First-principles data

formula, space group, functional, remark, result
Co3Ni, P4/mmm, PET-OMat-S (machine-learned potential), without LO-TO splitting, maximum zone-center phonon frequency (no LO-TO splitting) 249 1/cm
Ti4PtC2, Cmcm, DFT-r2SCAN, -, volume-normalised absorption cross-section of a small spherical particle in water over 400–700 nm 14 μm²/μm³; volume-normalised absorption cross-section of a small spherical particle in water over 700–1350 nm 5.4 μm²/μm³
AgCuS, Cmcm, DFT-r2SCAN, -, stiffness coefficient c11 120 GPa; stiffness coefficient c12 69.0 GPa; stiffness coefficient c13 29.4 GPa; stiffness coefficient c22 103 GPa; stiffness coefficient c23 22.1 GPa; stiffness coefficient c33 53.8 GPa
Ba3Pb2Cl10, R-3m, r2SCAN+rVV10, -, in-plane (ab) electron effective mass 0.86 m0